Calculated properties

Crystal & Symmetry & Theory & Vibrational entropy (50 K) [J/(mol K)] & Vibrational entropy (100 K) [J/(mol K)] & Vibrational entropy (200 K) [J/(mol K)] & Vibrational entropy (298 K) [J/(mol K)] & Vibrational entropy (600 K) [J/(mol K)] & Vibrational entropy (1000 K) [J/(mol K)] \\
\hline
InVO(PO4) & P-1 & r²SCAN+U & 8.0 & 31.2 & 85.6 & 134.4 & 245.6 & 339.2 \\
Co2FeS4 & Fd-3m & r²SCAN & 6.3 & 32.9 & 101.5 & 158.2 & 270.9 & 357.7 \\
La3NiAlS7 & P63 & r²SCAN & 37 & 119 & 265 & 370 & 569 & 719 \\
Zr$_{2}$Cu$_{2}$In & P4$_{2}$/mnm & r²SCAN & 15.5 & 58.5 & 129.0 & 175.0 & 260.0 & 323.5 \\
LaAs$_{2}$ & P2$_{1}$/c & r²SCAN+rVV10 & 12.9 & 41.7 & 84.6 & 112.8 & 164.1 & 201.9 \\
TiSnNbO6 & P-31c & r²SCAN+U & 7.2 & 33.3 & 99.9 & 162.0 & 297.9 & 407.7 \\
MgAgP & F-43m & r²SCAN & 14.7 & 38.4 & 76.8 & 103.5 & 153.9 & 191.4 \\
BaF$_{3}$ & Pmmn & r²SCAN & 17.2 & 48.4 & 99.6 & 135.2 & 202.0 & 252.4 \\
Zn$_{2}$BeO$_{3}$ & Imm2 & r²SCAN & 6.0 & 24.0 & 64.2 & 101.4 & 187.8 & 259.8 \\
YNi$_{3}$AuB & P6/mmm & r²SCAN & 16.2 & 56.4 & 126.6 & 176.4 & 273.6 & 348.6 \\
LaGaTe$_{2}$ & P2$_{1}$/m & r²SCAN+rVV10 & 32.4 & 81.2 & 143.6 & 182.4 & 251.2 & 302.0 \\
Ca$_{3}$Al$_{2}$N$_{4}$ & Pnna & r²SCAN & 7.2 & 34.2 & 100.8 & 160.2 & 293.4 & 401.4 \\